r²SCAN+rVV10 predicts that HgBiAs in R3m has a C11 of 51.9 GPa, a C12 of 24.7 GPa, a C13 of 12.2 GPa, a C33 of 18.9 GPa, a C44 of 9.1 GPa and a C14 of 3.4 GPa. SevenNet-0 (machine-learned potential) predicts that RhSb3Se6S2 in C2/m, no. 12 (remark: doubtful: it includes the strain energy of another functional's geometry) has a RhSb3S8–RhSb3Se8 mixing energy (R-3m endmembers as reference) of 3.649 meV per atom. r2SCAN predicts that VRhAu in Cmcm has a plasma frequency of 4.57 eV, a v_F,rms of 4.52 ×10⁵ m/s, an electrical resistivity times electron MFP of 11.3 ×10⁻¹⁶ Ω m², a lowest free-carrier plasma energy of 3.06 eV, a maximum plasma energy ħω_p of 5.76 eV and a figure of merit ρλ along the optimal transport axis of 6.76 ×10⁻¹⁶ Ω m². r2SCAN predicts that Sc2AuAl2 in P4/mbm, no. 127 has a C11 of 135 GPa, a C12 of 112 GPa, a C13 of 57.3 GPa, a C33 of 146 GPa, a C44 of 71.5 GPa and a C66 of 68.1 GPa. HSE06 gives substitutional gallium on the zirconium site (Ga_{Zr}) in amorphous ZrO2 (mean over sites) (remark: this method failed its lab check; a learned potential made the glass) an acceptor level (−1/0) above E_v of 0.99 eV, an acceptor level (−1/0) below E_c of 4.22 eV, a double acceptor level (−2/−1) above E_v of 4.88 eV, a double acceptor level (−2/−1) below E_c of 0.32 eV, a triple acceptor level (−3/−2) above E_v of 4.26 eV and a triple acceptor level (−3/−2) below E_c of 0.95 eV. r²SCAN+U predicts that YCu4Co3O12 in Im-3, no. 204 has a DOS effective mass m_d* of the conduction band of 10 mₑ, a N_C (300 K) of 8.3e+20 per cm³, an energy offset of the next same-spin conduction band of 0.03 eV, an effective mass of a hole (m*_h) of 1.3 mₑ, an effective hole mass for density of states calculations of 3.3 mₑ and an effective density of states for holes at T = 300 K of 1.5e+20 per cm³. PET-MAD-S 1.6 (machine-learned potential) gives Rb2ZnH4 in I4/mmm, no. 139 a lowest ω_opt(Γ) (< 0 if imaginary) of -344.2 cm-1. r2SCAN gives YSc2Se4 in P2/m, no. 10 a R(450 nm) of 29 %, a R(550 nm) of 21 %, a R(633 nm) of 16 % and a R(650 nm) of 15 %. r2SCAN gives NbV2C in C2/m, no. 12 a root mean square Fermi velocity of 3.36 10⁵ m/s. r²SCAN+rVV10 gives InSn4Te5 in R-3m a Te 5s PDOS per atom integrated over occupied states of 1.8, a barycentre of the filled part of the Te 5s band referenced to the Fermi energy of -11.52 eV, a Te 5p PDOS per atom integrated over occupied states of 4.3 and a barycentre of the filled part of the Te 5p band referenced to the Fermi energy of -3.06 eV. r2SCAN predicts that Cu4InGa in F-43m, no. 216 has a volume-normalized absorption cross section of a small nanosphere in water (400–700 nm) of 14 μm²/μm³ and a volume-normalized absorption cross section of a small nanosphere in water (700–1350 nm) of 2.2 μm²/μm³. r2SCAN predicts that Ca2CuAs2 in C2/m, no. 12 has an atomic volume of 22.1 A^3/atom. r²SCAN+SOC gives electron transport in Tl4GeS4 in Cc, no. 9 an absolute Seebeck coefficient S(T = 300 K) at doping level N = 1e+18 cm⁻³ of -537 μV K⁻¹, an absolute Seebeck coefficient S(T = 300 K) at doping level N = 1e+19 cm⁻³ of -343 μV K⁻¹, an absolute Seebeck coefficient S(T = 300 K) at doping level N = 1e+20 cm⁻³ of -178 μV K⁻¹ and an absolute Seebeck coefficient S(T = 300 K) at doping level N = 1e+21 cm⁻³ of -63 μV K⁻¹. r2SCAN gives In3AlN2As2 in Pm an electronic DOS in a window of about ±0.2 eV centered on the Fermi energy of 0.051 states/eV per atom. r2SCAN gives Y12Ni5Al in Immm, no. 71 a nearest-neighbour spacing d(Ni–Ni) of 2.44 angstrom, a first-neighbor distance r(Y–Ni) of 2.68 angstrom and a first-neighbor distance r(Y–Al) of 3.33 angstrom. r2SCAN predicts that Fe4Rh5In in P4/mmm has a shear modulus of elasticity of 85.5 GPa, a Young's modulus of 224 GPa, a Poisson's ratio (μ) of 0.31, a crystal density of 10.1 g/cm^3, an inverse volume compressibility of 199 GPa and a universal anisotropy index (5G_V/G_R + K_V/K_R − 6) of 0.40. r²SCAN+rVV10 predicts that La7OsCl12 in R-3, no. 148 has a ΔE_f of -2.30 eV atom⁻¹. rVV10 predicts that Se5S3 in P1, no. 1 (at 4 GPa) has a lowest ω_opt(Γ) (< 0 if imaginary) of 30.31 cm-1. HSE06 gives C16H14N2OS in P2_1, no. 4 a theoretical minimum direct band gap of 2.65 eV and a theoretical band gap including spin-orbit coupling of 2.65 eV. r²SCAN shifted to the HSE06 gap predicts that AgSi2BO6 in C2/c, no. 15 has a static index of refraction (electronic only) of 1.65, a clamped-ion dielectric permittivity ε(∞) of 2.71, an index of refraction n for 589 nm light of 1.66, a zero-frequency electronic birefringence Δn(0) of 0.017, a birefringence at a wavelength of 589 nm of 0.017 and a V_d of 70. r2SCAN predicts that BaMg3Pt2 in C2/m, no. 12 has a Ba 5d partial density of states at the Fermi level per eV per Ba atom of 0.45 and a Pt 5d partial density of states at the Fermi level per eV per Pt atom of 0.14. r2SCAN predicts that Pt4Zn in I4/m, no. 87 (remark: without LO-TO splitting) has a highest phonon wavenumber at q = 0 (without LO–TO splitting) of 170 cm-1. PBEsol predicts that PdPt3Te8 in R-3, no. 148 has a ν_H of 0.356, a polycrystalline longitudinal sound velocity of 3.842 km/s, a polycrystalline transverse sound velocity of 1.817 km/s and an elastic Debye temperature θ_D of 211.8 K. r2SCAN gives GaHf4S8 in R-3m, no. 166 (remark: metallic, and in good metals electrons carry most of the heat) a B/G ratio of 1.14, a compressional wave velocity of 3.25 km/s, a shear wave velocity of 2.07 km/s, an average sound velocity of 2.27 km/s, a Debye temperature of 233 K and a minimum phonon thermal conductivity of 0.49 W/(m K).